DFT results

At the DFT (r2SCAN) level, tetragonal Ti-Pt-Cu compound Ti<sub>2</sub>Pt<sub>2</sub>Cu in No. 127 shows a field gradient Vzz (Ti) of -3.96 ×10²¹ V/m², a field gradient's asymmetry (Ti) of 0.98, a quadrupole coupling size (Ti) of 23.6 MHz, a highest NQR line (Ti) of 4.54 MHz, a field gradient Vzz (Cu) of 5.20 ×10²¹ V/m² and a field gradient's asymmetry (Cu) of 0.00.
At the DFT (r2SCAN) level, trigonal Sc-Rh-In compound Sc<sub>2</sub>Rh<sub>3</sub>In in No. 164 shows a field gradient Vzz (In) of 0.56 ×10²¹ V/m², a field gradient's asymmetry (In) of 0.00, a quadrupole coupling size (In) of 10.4 MHz and a highest NQR line (In) of 1.74 MHz.